{"formula": "In6IrSr", "sg": "Pmma", "xc": "r2SCAN meta-GGA", "DOS at E_F with SOC [per eV per atom]": 0.26}
{"formula": "NdTe2Se", "sg": "Cmcm", "xc": "r2SCAN+rVV10", "hyperbolic bandwidth [eV]": 2.03, "mean interband ε″ (800–2500 nm)": 9.6}